First-principles data

According to DFT (r2SCAN), Ta3Pt4C [Cmcm] (remark: the magnetic order is undecided) has a magnetic moment of 0.15 μB per formula unit. At the DFT (PBEsol) level, VCo4Ni [C2/m] (remark: doubtful; another spin order may be lower) shows a magnetic moment of 4.19 μB per formula unit. At the PBEsol+SOC level, CuScBiCrO6 [Cm] (remark: another spin order may be lower) shows a magnetic moment of 2.42 μB per formula unit. According to DFT (r2SCAN), Tm4Pt3 [R-3] (remark: 4f moments left out) has a magnetic moment of 0.00 μB per formula unit.